Compound, Space group, Case, Method, Result
InSiTe3, -, "sheet, +3% biaxial strain in its plane", DFT-LDA, ionization potential (IP) 5.56 eV
intermetallic Ni5IrZn6, Cmmm, -, DFT (r2SCAN), average net Bader charge per Ni atom -0.18 e; average net Bader charge per Ir atom -0.94 e; average net Bader charge per Zn atom 0.31 e
WSiO4, C2/m, -, DFT (r2SCAN), enthalpy of formation -2.45 eV atom⁻¹
intermetallic Au2InGa2, P63/mmc, -, DFT (r2SCAN), density of states at the Fermi energy including spin-orbit interaction 0.32 per eV per atom